DFT results

When LaSi2 (I41/amd) is measured, the formation enthalpy is -44.4 kcal/mol (298 K). According to r2SCAN, α-ThSi2-type lanthanum disilicide (I41/amd) has a formation energy of -0.7 eV per atom.
At the r2SCAN level, Tb3Si2O6Cl5 (C2/m) shows an elastic constant (C44) of 17.0 GPa, an elastic constant (C55) of 41.9 GPa, an elastic constant (C66) of 16.7 GPa, an elastic constant (C15) of -1.5 GPa, an elastic constant (C25) of -2.6 GPa and an elastic constant (C35) of 0.5 GPa.